First-principles data

Q: What does r2SCAN meta-GGA give for the Se_I defect (site 3 of 3) in Ba₄I₅P [#2] (site fraction 1/15) (remark: doubtful: the cells may differ in a second way, such as a distortion that only some of them made, so their differences needn't come from the stated change)?
A: The mean distance from the doped site to its 3 nearest neighbours is 3.111 Å and the change in volume per atom is -1.057 %.